r2SCAN + SOC run on Cu2HgGeTe2S2 (space group Fmm2), conduction electrons (remark: The undoped crystal's own electrons and holes change the coefficient by 10 μV/K or more up to 10¹⁹ per cm³ at 300 K, up to 10¹⁹ at 600 K and up to 10²⁰ at 900 K, and the second set's often at heavier doping and lower temperature too. Those values hang on the overlap, and on giving electrons and holes the same relaxation time. r2SCAN can close a real gap. HSE06 gives these bands a gap of 0.40 eV) finished: Seebeck coefficient at 600 K and a carrier concentration of 1e+18 cm⁻³ = -23 uV/K, Seebeck coefficient at 600 K and a carrier concentration of 1e+19 cm⁻³ = -37 uV/K, Seebeck coefficient at 600 K and a carrier concentration of 1e+20 cm⁻³ = -80 uV/K